According to r2SCAN+U, K2UI2Cl4 (C2/m) has a sizes of spin moments (with spin-orbit coupling, U) of 1.76 μB and a net spin moment (with spin-orbit coupling) of 1.90 μB per formula unit.

At the r2SCAN+U level, Rb2K3PuO6 (C2/m) shows a sizes of spin moments (with spin-orbit coupling, Pu) of 1.18 μB and a net spin moment (with spin-orbit coupling) of 0.97 μB per formula unit.